DFT results

| Crystal | Functional | Calculated band gap [eV] | observed |
|---|---|---|---|
| orthorhombic Ag3Sn | r²SCAN+rVV10 | 0.00 | band gap = 0 eV (a metal, no gap) |